First-principles data

- rhombohedral BaMo$_2$O$_6$ in R3m: r2SCAN meta-GGA formation energy -2.4 eV/atom